## La<sub>2</sub>InTe in R-3m, rhombohedral
HSE06 results
unit cell volume (hexagonal axes): 415.5 Å³
number of atoms in the cell: 12

## ScCl3 in R-3
HSE06 results
unit cell volume (hexagonal axes): 754.8 Å³
number of formula units Z: 6

## Pt<sub>2</sub>CdB in P-3m1, trigonal
HSE12s results
unit cell volume (Z = 1): 58.36 Å³

## Sc<sub>3</sub>Co<sub>2</sub>NiC<sub>3</sub> in Cccm, orthorhombic
r2SCAN results
unit cell volume: 467.3 Å³
number of formula units Z: 4

## ZrN in P63/mmc
PBE results
unit cell volume (Z = 2): 48.66 Å³

## Cu3Ti-type Cu<sub>3</sub>Sn
PBEsol results
unit cell volume (8 atoms): 110.8 Å³

## TaTiPd<sub>4</sub>Zn<sub>2</sub> in Cmmm, orthorhombic
PBEsol results
remark: doubtful: it relaxed to a cell whose proportions differ from the given one's by over 8%
unit cell volume: 232.8 Å³
number of atoms in the cell: 16
volume per atom: 14.55 Å³

## cubic perovskite SrHfO<sub>3</sub>
PBE results
unit cell volume (Z = 1): 71.79 Å³
volume per atom: 14.36 Å³

## Cs<sub>2</sub>Sc<sub>4</sub>O<sub>7</sub> in C2/m, monoclinic
r2SCAN+rVV10 results
unit cell volume (52 atoms): 809.1 Å³

## Ru<sub>2</sub>CoAl<sub>2</sub> in I4/mmm, tetragonal
HSE06 results
unit cell volume (Z = 2): 133.7 Å³
volume per atom: 13.37 Å³

## Sn<sub>4</sub>PbSiN<sub>2</sub> in P2/m, monoclinic
WC results
unit cell volume (8 atoms): 160.0 Å³

## SrCaZr<sub>2</sub>O<sub>6</sub> in P4mm, tetragonal
PBEsol results
unit cell volume: 141.1 Å³
number of atoms in the cell: 10